At the r2SCAN + spin-orbit coupling level, p-type transport in cryolite-type Na3GaF6 (remark: The holes are so heavy that they may hop rather than move in bands, which the calculation assumes) shows a highest power factor over relaxation time (300 K) of 3.9 ×10¹⁰ W/(m K² s), a highest power factor over relaxation time (600 K) of 3.6 ×10¹⁰ W/(m K² s) and a highest power factor over relaxation time (900 K) of 3.7 ×10¹⁰ W/(m K² s).
According to r2SCAN with hybrid band edges, amorphous Y0.7Nd0.3O1.5 on monolayer WSe2 (remark: a learned potential made the glass; this method failed its lab check; 4f levels left out) has an electron barrier of 2.738 eV and a hole barrier of 0.817 eV.
According to r2SCAN+SOC, BaAgAu2Zn in I-4m2 has an energy of formation of -0.46 eV per atom.
At the DFT-r2SCAN level, ZnNiF6 in R-3 shows a volume of 11.1 Å³ per atom.
According to r2SCAN with HSE06 band edges, a Hf vacancy (V_Hf) in triclinic CeHf3O8 in P-1, no. 2 (crystallographic site 2i, (x, y, z) = (0.23, 0.71, 0.99)) (remark: further charges may be stable) has a transition level above valence band (-1/-4) of 1.77 eV and a transition level below conduction band (-1/-4) of 2.15 eV.
According to DFT-r2SCAN, thomsenolite (NaCaAlF6·H2O) has a mean phonon frequency (Na) of 175 cm-1, a mean phonon frequency (Ca) of 227 cm-1, a mean phonon frequency (Al) of 460 cm-1, a mean phonon frequency (O) of 429 cm-1, a mean phonon frequency (H) of 1709 cm-1 and a mean phonon frequency (F) of 307 cm-1.
According to DFT-PBEsol, Ni2Ge in P63/mmc (-0.5% biaxial strain in the (11-20) plane) has a lowest optical phonon at the zone centre (negative if imaginary) of 93.48 cm⁻¹.
At the r2SCAN+rVV10 level, ZrTe (10-11) [P-6m2] on ZnO (11-20) [P63mc] shows a shortest distance across of 1.96 Å and an interface dipole of -1.27 eV.